First-principles data

rutile TiO2 (P42/mnm) was studied in HSE06, where its volume of the unit cell (Z = 2) equals 61.91 Å³ and its volume per atom equals 10.32 Å³.
TiNb2Mo3 (Cmmm) was studied in PBEsol, where its volume of the conventional unit cell equals 191.2 Å³, its number of formula units Z equals 2 and its volume per atom equals 15.93 Å³.
Within rVV10, CdNi5 (Cmmm) is found to have a conventional cell volume (Z = 2) of 149.8 Å³.
Within r²SCAN, Sc5SnGe2 (I4/mcm) is found to have a cell volume V of 684.5 Å³ and a number of atoms in the cell of 32.
Within PBE, monoclinic ZnCdSn<sub>4</sub>O<sub>6</sub> (Cm) is found to have a unit cell volume of 435.3 Å³ and a number of formula units Z of 2.
Within vdW-DF2, triclinic YLu<sub>3</sub>S<sub>8</sub> (P1) is found to have a cell volume V of 283.6 Å³ and a number of atoms in the cell of 12.
Sr2CuO2Br2 (I4/mmm) was studied in revPBE (remark: it relaxed far from the starting structure), where its conventional cell volume equals 382.8 Å³, its number of formula units Z equals 2 and its volume per atom equals 27.34 Å³.
tetragonal ScHfN<sub>2</sub> (P4/nmm) was studied in r²SCAN, where its volume of the unit cell (Z = 4) equals 183.5 Å³.
Within r²SCAN, tetragonal YLuAl₂O₆ (I-42m) is found to have a unit cell volume (20 atoms) of 198.4 Å³.
Within r²SCANh, tetragonal Ga<sub>2</sub>Se<sub>2</sub>Te (I4<sub>1</sub>md) is found to have a unit cell volume of 580.2 Å³ and a number of atoms in the cell of 20.
Mg2TeS (Cm) was studied in SCAN+rVV10, where its cell volume (16 atoms) equals 437.0 Å³.
Ge2SbGaTe5 (P3m1) was studied in rev-vdW-DF2, where its conventional cell volume equals 256.7 Å³ and its number of formula units Z equals 1.
Within PBEsol, Mg4ZrGeO8 (I-4) is found to have a unit cell volume (28 atoms) of 362.7 Å³.
Within PBE, orthorhombic GeSc<sub>2</sub>Se<sub>2</sub>Te<sub>2</sub> (Imm2) is found to have a cell volume V of 378.3 Å³, a number of atoms in the cell of 14 and a volume per atom of 27.02 Å³.
triclinic Ta<sub>6</sub>NbSbN<sub>8</sub>O<sub>8</sub> (P1) was studied in r²SCAN, where its unit cell volume equals 324.9 Å³, its number of formula units Z equals 1 and its volume per atom equals 13.54 Å³.
Within SevenNet-l3i5 (machine-learned potential), rhombohedral TiBiScRuO<sub>6</sub> (R3) is found to have a unit-cell volume (hexagonal axes, 30 atoms) of 374.0 Å³ and a volume per atom of 12.47 Å³.